Calculated properties

formula & symmetry & case & functional & remark & result & experimental value \\
\hline
tetragonal AlAsCa₂FeO₃ & P4/nmm, #129 & - & DFT (r2SCAN) & metallic, and in good metals electrons carry most of the heat & bulk over shear modulus 1.60; longitudinal sound speed 6.76 km/s; transverse sound speed 3.95 km/s; mean sound speed 4.38 km/s; Debye temperature 549 K; minimum lattice thermal conductivity 1.4 W/(m K) & - \\
cubic CdS₄Zn₃ & P-43m, #215 & self-trapped electron & DFT (r2SCAN) & no self-trapped carrier was found & trapping energy 0.00 eV & - \\
AgGaTe₂ (103) [I-42d]/BaTiSi₃O₉ (0001) [P-6c2] heterostructure & - & - & r²SCAN+rVV10 with HSE06 band edges & - & valence offset (film less substrate) 3.16 eV; conduction offset (film less substrate) -0.846 eV & - \\
orthorhombic MnSi₂Zr & Pbam, #55 & neutral Zr vacancy defect (Vac_Zr), 4g site at (0.17, 0.18, 0), under Zr-rich conditions & DFT (r2SCAN) & - & formation energy 3.77 eV & - \\
VWSe2S2 & P-6m2 & - & r²SCAN+rVV10 & - & field gradient Vzz (Se) -10.3 ×10²¹ V/m²; field gradient's asymmetry (Se) 0.00; field gradient Vzz (S) -5.27 ×10²¹ V/m²; field gradient's asymmetry (S) 0.00; quadrupole coupling size (S) 8.84 MHz; highest NQR line (S) 4.42 MHz & - \\
rhombohedral AuHK₂ & R-3m, #166 & - & WC & - & shear modulus (Hill average) 5.17 GPa; Young's modulus (Hill average) 13.78 GPa; elastic constant C11 16.71 GPa; elastic constant C12 9.99 GPa; elastic constant C13 11.41 GPa & - \\
orthorhombic Gd₂O₅Ti & - & (001) surface plane, O-terminated, with Gd beneath & DFT (r2SCAN) & - & theoretical gap at face 2.71 eV & - \\
orthorhombic B₂GdIr₂ & Fddd, #70 & - & DFT (r2SCAN) & - & electrons per atom (filled shells, B 2p) 2.5; band centre from the Fermi level (filled shells, B 2p) -4.60 eV & - \\
monoclinic AgCrS₄Zr & P2/m, #10 & - & DFT (r2SCAN) & - & energy above hull 28 meV/atom; cohesive energy 4.57 eV/atom; density 4.37 g/cm³ & - \\
CsMgI3 & P63/mmc & - & r²SCAN+rVV10 & - & theoretical least direct gap with spin-orbit coupling 3.59 eV & band gap 4.8 eV (CsNiCl3 type, approximate value) \\
monoclinic O₅SiSrTi & C2/c, #15 & Al substituting for Ti (Al_Ti) & hybrid DFT (HSE06) & further charges may be stable & transition level above valence band (+1/-1) 1.20 eV; transition level below conduction band (+1/-1) 3.32 eV & - \\
tetragonal In₃NaP₂Se₂ & P-4m2, #115 & - & DFT (PBEsol) & - & theoretical smallest direct gap 0.691 eV & - \\
hexagonal palladium monotelluride & - & Sn substituting for Te (Sn_Te), 1/16 substitution & rev-vdW-DF2 & - & density of states within about 0.4 eV of the Fermi level 0.528 states/eV per atom & - \\
orthorhombic CuSr₆Zn₅ & Cmmm, #65 & - & DFT (r2SCAN) & - & elastic constant (C11) 52.9 GPa; elastic constant (C12) 14.5 GPa; elastic constant (C13) 19.3 GPa; elastic constant (C22) 53.9 GPa; elastic constant (C23) 18.9 GPa; elastic constant (C33) 47.0 GPa & - \\
scheelite-type barium molybdate & - & calculated at 600 K & DFT (r2SCAN) & - & cubic forces at classical thermal displacements percent of harmonic 21; four phonon percent of heat carrying phonons scattering 23; tunnelling percent of conductivity 25 & - \\
rhombohedral FeMnO₁₂P₃Ti & R3c, #161 & - & r²SCAN+U & - & bulk over shear modulus 2.33; longitudinal sound speed 8.21 km/s; transverse sound speed 4.29 km/s; mean sound speed 4.80 km/s; Debye temperature 618 K; minimum lattice thermal conductivity 1.7 W/(m K) & - \\
Co2PtNi & Pmmm & - & PET-OMat-S (machine-learned potential) & - & formation energy -0.05 eV per atom & - \\
SrO₂ (strontium peroxide) & - & (100) film, approximately 10 Å thick, with Se on the outermost O sites & DFT (r2SCAN) & doubtful: the cell isn't fully relaxed & ionization potential 5.30 eV & - \\
tetragonal Ga₂RuZn & P4/mmm, #123 & - & DFT (PBEsol) & - & lowest optical phonon at the zone centre (negative if imaginary) 68.85 cm⁻¹ & - \\
K3Ca2UTe6 & C2/m & at 300 K & r²SCAN+rVV10 & - & cubic forces at classical thermal displacements percent of harmonic 22; four phonon percent of heat carrying phonons scattering 9; tunnelling percent of conductivity 5 & - \\
cubic AgF₆Hf & Fm-3m, #225 & - & DFT (r2SCAN) & - & distance to the valence top of the other spin 0.41 eV & - \\
tetragonal AlSi₇Ti₄ & I-4m2, #119 & - & DFT (r2SCAN) & - & elastic constant (C11) 286 GPa; elastic constant (C12) 119 GPa; elastic constant (C13) 52.9 GPa; elastic constant (C33) 226 GPa; elastic constant (C44) 122 GPa; elastic constant (C66) 157 GPa & - \\
monoclinic Sb₂(SO₄)₃ (antimony sulfate) & P2₁/c, #14 & O self-interstitial (Oᵢ), in the growth environment that most promotes this defect & r²SCAN with HSE06 band edges & - & formation energy with Fermi level in mid gap 0.67 eV & - \\
rhombohedral AcKO₆Se₂ & R-3, #148 & - & DFT (r2SCAN) & - & hole mass (in the ab plane) 2.6 m_e; hole mass (along c) 0.93 m_e & - \\